Within LAK, CuAu-I-type platinum manganese is found to have a cell volume of 31.08 Å³ and a number of formula units Z of 1.
Within DFT (r2SCAN), LaCuSe3 (R-3c) is found to have a cell volume (hexagonal axes) of 675.4 Å³ and a number of formula units Z of 6.